DFT results

compound	space group	case	functional	result
Hf3Nb2Sn3	No. 193	-	r2SCAN meta-GGA	interband ε2 (3 eV) 14; interband ε2 (5 eV) 11
NiCu2N(111)	No. 123	-	r2SCAN meta-GGA	work function 5.75 eV
La4P3Se	No. 65	-	r2SCAN+rVV10	formation energy -1.99 eV per atom
CrPtF6	No. 2	spin-unpolarized	DFT (PBEsol)	density of states within about 0.4 eV of the Fermi level 0.969 states/eV per atom; energy relative to the ferromagnetic start 933.0 meV per Cr atom
C10H16O5	No. 1	-	r2SCAN+rVV10 shifted to the HSE06 gap	onset of direct absorption at 1 per μm 7.34 eV; theoretical onset above band gap 0.28 eV; onset of direct absorption at 10 per μm 8.24 eV; direct absorption at 589 nm 0.00 per μm; efficiency of an ideal solar cell 0.5 μm thick by direct absorption 0.0 %
RbSmO2	No. 166	-	r2SCAN meta-GGA	isochoric specific heat at 298 K 0.330 J/(g K)
Sr2NdTaO6	P21/c	electrons	HSE06 hybrid DFT	Seebeck coefficient at 600 K (doping 1e+18 per cm³) -599 μV/K; Seebeck coefficient at 600 K (doping 1e+19 per cm³) -404 μV/K; Seebeck coefficient at 600 K (doping 1e+20 per cm³) -235 μV/K; Seebeck coefficient at 600 K (doping 1e+21 per cm³) -128 μV/K
AlW3O8	P-1	-	r2SCAN+U	density 9.15 g/cm³; energy above competing phases 55 meV/atom
LuCrO4	I4122	-	r2SCAN+U	elastic constant (C11) 244 GPa; elastic constant (C12) 76.5 GPa; elastic constant (C13) 98.1 GPa; elastic constant (C33) 326 GPa; elastic constant (C44) 54.8 GPa; elastic constant (C66) 22.3 GPa
RhPoAt	No. 12	-	r2SCAN+rVV10	formation energy -0.22 eV per atom
PdUSe3	Pnma	-	r2SCAN meta-GGA	bulk over shear modulus 2.48; longitudinal sound speed 3.53 km/s; transverse sound speed 1.81 km/s; mean sound speed 2.02 km/s; Debye temperature 213 K; minimum lattice thermal conductivity 0.50 W/(m K)
CaMo6Te6	P-6	neutral Te vacancy (site 1 of 2), 26-atom cell, from the pure elements	r2SCAN meta-GGA	formation energy 2.48 eV